Within r²SCAN + SOC, Cu2SrCs2H6 (space group R-3m, no. 166) is found to have a r2SCAN-calculated gap including spin-orbit effects of 1.91 eV.

Within DFT-PBEsol, Ag2Y2Te (space group P-6m2, no. 187) is found to have a compression modulus of 70 GPa.